DFT results

SrPdGe3 (space group I4mm) | DFT-LDA | cell volume V: 196.4 Å³ | number of atoms in the cell: 10
LuMn4GeP (space group Pmn21) | r2SCAN meta-GGA | cell volume V: 213.4 Å³ | number of atoms in the cell: 14 | volume per atom: 15.24 Å³